Task: estimate the r2SCAN+rVV10 result for SiI2Br(133) (C2/m).
Answer: surface energy 0.12 J/m2

Q: What does HSE give for CdAl2O4 (P21/m)?
A: The calculated band gap is 4.28 eV.

Task: estimate the r2SCAN+rVV10 result for cubic ScB12(110) deposited on cubic ZrO2(110).
Answer: shortest distance across 1.43 Å and interface dipole 2.40 eV

Q: What does r2SCAN shifted to the HSE06 gap give for CeOF2 (P4/mmm)?
A: The refractive index at 589 nm (across c) is 1.50 and the refractive index at 589 nm (along c) is 2.01.

Q: What does r2SCAN with HSE06 band edges give for substitutional Mg on the Ga site in BaCaGa4O8 (Imm2)?
A: The emission width at 300 K (electron capture at charge 0) is 0.75 eV.

Task: estimate the r²SCAN result for K2Na2IrO4 (P21/c).
Answer: elastic constant (C44) 31.8 GPa, elastic constant (C55) 29.3 GPa, elastic constant (C66) 22.6 GPa, elastic constant (C15) 15.6 GPa, elastic constant (C25) -10.5 GPa and elastic constant (C35) 1.5 GPa

Task: estimate the r²SCAN result for LaSbSiO6 (P312).
Answer: volume 12.6 Å³/atom

Task: estimate the r2SCAN+U result for VO2 (C2/m).
Answer: elastic constant (C44) 63.4 GPa, elastic constant (C55) 87.1 GPa, elastic constant (C66) 41.7 GPa, elastic constant (C15) -8.3 GPa, elastic constant (C25) 5.3 GPa and elastic constant (C35) 12.8 GPa

Q: What does r²SCAN give for δ-Al(OH)3 (evaluated at temperature T = 300 K)?
A: The cubic forces at classical thermal displacements percent of harmonic is 15.

Task: estimate the HSE result for Ba2TiSi2O8 (P4bm).
Answer: calculated band gap 5.85 eV

Task: estimate the r2SCAN+rVV10 result for Sc3C2 (R-3m).
Answer: volume 16.7 Å³/atom

Task: estimate the MGGAC result for Rb2MnBr4 (I4/mmm) (remark: not the ground state).
Answer: calculated band gap 2.64 eV

Q: What does r2SCAN+U and HSE06 give for Ca2V3O8 (P63)?
A: The elastic constant (C11) is 191 GPa, the elastic constant (C12) is 119 GPa, the elastic constant (C13) is 84.7 GPa, the elastic constant (C33) is 175 GPa and the elastic constant (C44) is 17.2 GPa.

Task: estimate the r²SCAN result for YRhSi (P4/nmm).
Answer: colour CIELAB (L*) 75, colour CIELAB (a*) 0.00, colour CIELAB (b*) 4 and colour CIELAB (C*) 4

Q: What does HSE give for Mn2ScO5 (Pbam)?
A: The calculated band gap is 3.05 eV.

Task: estimate the r²SCAN result for Mg5Cu4Ag (P4/mmm).
Answer: width of hyperbolic range 0.00 eV and mean interband ε2 from 800 to 2500 nm 17